HSE06 gives RbAuBr₆ [F4̄3m] a theoretical electronic band gap of 0.45 eV.

r²SCAN+rVV10 predicts that Y4Mn5Ga3 [C2/m] has a mass per unit volume of 5.98 g/cm^3, a cohesion energy of 4.01 eV atom⁻¹ and a DOS(EF) of 0.67 per eV per atom.